Computed values

When Sc4TeSe5 in C2 is calculated with DFT (PBEsol) (remark: doubtful), the electron effective mass m* is 1.16 m0.